Calculated properties

Sr2BiVO6 [I4/m] by GGA-PBE → unit cell volume 282.2 Å³, number of atoms in the cell 20, volume per atom 14.11 Å³
triclinic Lu4Sc2IrO12 [P1] by MACE-MPA-0 (machine-learned potential) → conventional cell volume 236.8 Å³, number of formula units Z 1
cubic Sr2AlNbO6 [Fm-3m] by B3LYP → conventional cell volume (40 atoms) 481.2 Å³, volume per atom 12.03 Å³
orthorhombic Hg2MgO3 [Cmc21] by GGA-PBEsol → unit-cell volume (Z = 4) 370.1 Å³
orthorhombic In3BAs4 [Imm2] by GGA-PBEsol → unit cell volume (16 atoms) 400.7 Å³
Sc3Ni6Al2 [Im-3m] by r²SCAN → volume of the conventional unit cell 626.6 Å³, number of atoms in the cell 44, volume per atom 14.24 Å³
rhombohedral Au5Bi [R32] by PBE+D3 → cell volume (hexagonal axes, Z = 3) 352.7 Å³, volume per atom 19.59 Å³
cubic ordered Sc0.25In0.75N [Pm-3m] by LAK → volume of the unit cell (8 atoms) 101.8 Å³, volume per atom 12.72 Å³
Cu3Si [Pmmn] by GGA-PBEsol → unit-cell volume 92.24 Å³, number of formula units Z 2
rhombohedral Pb2TeSe [R-3m] by HSE06+D3 → cell volume (hexagonal axes) 362.4 Å³, number of formula units Z 3, volume per atom 30.20 Å³
rhombohedral CdTe [R3m] by GGA-PBEsol → unit cell volume (hexagonal axes) 615.0 Å³, number of formula units Z 9
orthorhombic LaCd4 [Fmmm] by PET-MAD-S 1.6 (machine-learned potential) → unit-cell volume 499.3 Å³, number of formula units Z 4